HSEsol run on Rb₂SeBr₆ in Fm3̄m, using the Rb₂SeCl₆ cell parameters finished: average electron effective mass = 0.26 mₑ
r2SCAN+rVV10 run on C₁₅H₁₀BrClO in P1̄ finished: Br 4p PDOS per atom integrated over occupied states = 5.0, VBM-referenced center of mass of the occupied Br 4p partial DOS = -2.30 eV, Cl 3p PDOS per atom integrated over occupied states = 5.1, VBM-referenced center of mass of the occupied Cl 3p partial DOS = -3.19 eV
DFT-r2SCAN run on cobalt phosphoselenide (CoPSe) in Pbca finished: mean Co Bader volume = 10.3 Å3, mean P Bader volume = 15.1 Å3, mean Se Bader volume = 18.7 Å3
DFT-r2SCAN run on FeRu₄Al₃ in P4/mmm finished: elastic constant C11 = 408 GPa, elastic constant C12 = 113 GPa, elastic constant C13 = 158 GPa, elastic constant C33 = 367 GPa, elastic constant C44 = 151 GPa, elastic constant C66 = 104 GPa
DFT-r2SCAN run on Cu5Au in Amm2 finished: Fermi-level density of states = 0.30 per eV per atom
r2SCAN + spin-orbit coupling run on SrAl2O(BO3)2 in R-3c, electrons finished: Seebeck coefficient at 600 K and a carrier concentration of 1e+18 cm⁻³ = -502 μV/K, Seebeck coefficient at 600 K and a carrier concentration of 1e+19 cm⁻³ = -306 μV/K, Seebeck coefficient at 600 K and a carrier concentration of 1e+20 cm⁻³ = -127 μV/K
DFT-PBEsol run on AuAlS₂ in P4₂/m finished: volume per atom = 25.2 Å³ per atom
r2SCAN, without spin-orbit coupling, at 300 K run on ZnAl₂As₂Te in Cmc2₁ finished: electron effective mass for density of states calculations = 0.53 mₑ, hole density-of-states effective mass = 0.81 mₑ